GeO2 [C2], holes
functional: HSE06+SOC
remark: The holes are so heavy that they may hop rather than move in bands, which the calculation assumes
thermopower at 900 K for a doping level of 1e+18 cm⁻³: 857 uV/K
thermopower at 900 K for a doping level of 1e+19 cm⁻³: 659 uV/K
thermopower at 900 K for a doping level of 1e+20 cm⁻³: 461 uV/K
thermopower at 900 K for a doping level of 1e+21 cm⁻³: 263 uV/K

BaInAsO [Pmc2<sub>1</sub>], p-type carriers
functional: r2SCAN+SOC
remark: The undoped crystal's own electrons and holes change the coefficient by 10 μV/K or more up to 10¹⁸ per cm³ at 600 K and up to 10¹⁹ at 900 K, and the second set's often at heavier doping and lower temperature too. Those values hang on the gap, and on giving electrons and holes the same relaxation time. r2SCAN usually makes a gap too narrow. HSE06 gives these bands a gap of 1.08 eV
thermopower at 900 K for a doping level of 1e+18 cm⁻³: 68 uV/K
thermopower at 900 K for a doping level of 1e+19 cm⁻³: 427 uV/K
thermopower at 900 K for a doping level of 1e+20 cm⁻³: 258 uV/K
thermopower at 900 K for a doping level of 1e+21 cm⁻³: 89 uV/K